Calculated properties

With HSE06+D3, we obtain for CoLaGe₃ (I4mm) a unit cell volume of 174.5 Å³ and a number of formula units Z of 2.
Calculations on MoW₃S₈ (Pmm2) with rev-vdW-DF2 yield a unit cell volume of 215.4 Å³ and a number of formula units Z of 1.
Calculations on In2AsSb (P3m1) with PBEsol yield a volume of the unit cell (4 atoms) of 125.2 Å³ and a volume per atom of 31.30 Å³.
With r²SCAN+D4, we obtain for Cu3AgAl4O8 (R-3m) a cell volume V (hexagonal axes) of 483.9 Å³, a number of atoms in the cell of 48 and a volume per atom of 10.08 Å³.
Calculations on AlBe₂F₇ (C2/m) with r²SCAN yield a cell volume (40 atoms) of 553.2 Å³.
With HSE06, we obtain for BaPb5Sr2Ta4O18 (P-6) a cell volume V of 483.7 Å³ and a number of formula units Z of 1.
Calculations on Pt₃RuZr₄Ge₄ (Pm) with PBEsol yield a unit cell volume (Z = 1) of 200.3 Å³.
With r²SCAN+U, we obtain for BaNi2V2O8 (R-3) a unit cell volume (hexagonal axes) of 494.1 Å³ and a number of formula units Z of 3.
Calculations on zinc-blende AlN with PBE yield a cell volume V of 85.34 Å³ and a number of atoms in the cell of 8.
With r²SCAN+rVV10, we obtain for Si₂TeSe₃ (C2) a volume of the conventional unit cell of 331.4 Å³, a number of formula units Z of 2 and a volume per atom of 27.62 Å³.
Calculations on ordered GeS₀.₈Se₀.₂ (I4/mmm) with SevenNet-0 (machine-learned potential) (remark: doubtful: it relaxed to a cell whose proportions differ from the given one's by over 8%) yield a unit cell volume (20 atoms) of 457.8 Å³.
Calculations on Tc₃Sn₃Sr₂Ba₄O₁₈ (P1̄) with HSE06 yield a unit cell volume of 414.6 Å³ and a number of formula units Z of 1.
Calculations on TiSrO₃ (R3̄c) with AM05 yield a unit cell volume (hexagonal axes, Z = 6) of 355.6 Å³.
Calculations on TiNi3Al2 (P-3m1) with PBE yield a unit cell volume of 75.63 Å³ and a number of atoms in the cell of 6.
With HSE06, we obtain for Sn₂MgBeP₄ (I4̄2m) a cell volume (Z = 2) of 353.5 Å³.
Calculations on YLuAl2O6 (P-3m1) with SCAN yield a volume of the unit cell of 114.7 Å³, a number of formula units Z of 1 and a volume per atom of 11.47 Å³.
With PBEsol, we obtain for NbTaP₄ (P1) a unit cell volume of 93.54 Å³ and a number of formula units Z of 1.
With SevenNet-l3i5 (machine-learned potential), we obtain for K₂PBr₅ (I4mm) a volume of the conventional unit cell (16 atoms) of 568.9 Å³.
Calculations on TiSrP₂O₈ (C2/c) with SevenNet-0+D3(BJ) (machine-learned potential) yield a unit cell volume (Z = 4) of 622.0 Å³.
Calculations on NbWCN (Pm) with PET-OMat-S (machine-learned potential) yield a volume of the conventional unit cell of 93.98 Å³, a number of formula units Z of 2 and a volume per atom of 11.75 Å³.
With PBE, we obtain for SnLaSbP (P4/nmm) a cell volume V of 241.2 Å³ and a number of formula units Z of 2.
With r²SCAN, we obtain for Cr₅InS₈ (P1) a unit cell volume (Z = 1) of 257.5 Å³.
With r²SCAN, we obtain for Hg₂MgO₃ (P3̄m1) a cell volume (6 atoms) of 76.23 Å³.
With r²SCAN, we obtain for TlHgN₃O₆ (R3) a unit cell volume (hexagonal axes) of 486.4 Å³ and a number of formula units Z of 3.